TiVCN (P3m1) | PBEsol (remark: without LO-TO splitting) | top zone-centre optical mode 704 1/cm
Zr5OsSb3 (P63/mcm) | r2SCAN | volume per atom 21.5 Å³/atom
Ti2TaRu3 (P4/mmm) | PBEsol | formation energy from the elements -0.61 eV atom⁻¹
ordered Ge0.75Si0.25 (P-4m2), ε_biax = -3% in the (001) plane | vdW-DF-cx (remark: doubtful: the gap is so narrow that the bands may be crossed or inverted) | theoretical lowest direct bandgap 0.625 eV